DFT results

Crystal & Symmetry & measured & Method & Remark & Formation energy [eV per atom] \\
\hline
Cu3 K1 Rb2 Sb2 & #166 & - & r2SCAN & - & -0.27 \\
Cd2HgZn3Te6 & P3m1 & - & HSE06 & - & -0.54 \\
Na2 S6 U1 Zr2 & #12 & - & r2SCAN & - & -1.77 \\
Fe1 O6 Sn1 Ti1 & #8 & - & r2SCAN+U+rVV10 & - & -2.15 \\
Ge1 Ru4 Si3 & #123 & - & SG4 & doubtful: it includes the strain energy of another functional's geometry & -0.67 \\
Lu2Ge2O7 & P-1 & - & r2SCAN & - & -2.78 \\
Ho1 O6 Ra2 Ta1 & #225 & - & r2SCAN & - & -3.43 \\
Nb1 Se6 Sn2 & #12 & - & r2SCAN+D3(BJ) & - & -0.56 \\
Se3 Te1 Zr2 & #8 & - & PBEsol & - & -1.15 \\
Ag5 Bi1 S5 & #12 & - & r2SCAN & - & -0.10 \\
Cr1 O6 Pb1 Pu1 & #163 & - & r2SCAN+U & - & -2.08 \\
As1 Ca2 Mg1 N1 & #123 & - & PET-OMat-S (machine-learned potential) & - & -0.99 \\
Ba2 Bi2 In2 Sb1 & #12 & - & r2SCAN+rVV10 & - & -0.65 \\
Pd13 Rh2 & #164 & - & PBEsol & - & 0.01 \\
Al12 Mg16 Pt1 & #8 & - & r2SCAN & - & -0.10 \\
Co1 Pt3 & #166 & - & r2SCAN & - & -0.08 \\
HfNbCu & P4/nmm & - & r2SCAN & - & -0.10 \\
YInBi2 & P4/mmm & - & r2SCAN+rVV10 & - & -0.44 \\
Ba2 Ir1 K1 O4 & #139 & - & r2SCAN & - & -2.04 \\
Ag3 Pd4 Sb1 & #139 & - & r2SCAN & - & -0.22 \\
Ag1 O6 Pd3 & #65 & - & r2SCAN & - & -0.49 \\
As1 Li1 N1 Pa1 & #129 & - & r2SCAN & - & -1.51 \\
CdCl2-type NiI$_{2}$ & #166 & formation enthalpy -86 kJ/mol (298 K) & BEEF-vdW, with its ensemble's spread & - & -0.14 \\
Al8 Mn4 Zr1 & #139 & - & r2SCAN & - & -0.34 \\
Br1 In1 & #63 & formation enthalpy -175.3 kJ/mol (298.15 K) & PBE+D3 & - & -0.67 \\
Au1 Ga4 La5 & #123 & - & r2SCAN & - & -0.66 \\
Cu5 Zn1 Zr6 & #71 & - & r2SCAN & - & -0.14 \\
SrNbO3 & Cmcm & - & r2SCAN & - & -3.01 \\
Hf1 Pt1 S4 & #1 & - & rev-vdW-DF2 & - & -1.03 \\
Ba1 Hg1 I4 & #141 & - & r2SCAN+rVV10 & - & -1.13 \\
Bi1 Sc4 Se2 & #63 & - & r2SCAN & - & -1.28 \\
Cl4 F1 Ga1 K2 & #123 & - & r2SCAN+rVV10 & - & -2.14 \\